| Compound | Space group | Method | Cell efficiency under the laser at 520 nm [%] | Fill factor under the laser at 520 nm [%] | Short-circuit current per watt under the laser at 520 nm [mA/W] | Open-circuit voltage under the laser at 520 nm [V] |
|---|---|---|---|---|---|---|
| niobium trisulphide-I | P-1 | a photovoltaic cell's simulation (drift-diffusion, with HSE06's gap and AMSET on r2SCAN's bands) | 17.2 | 75 | 402 | 0.57 |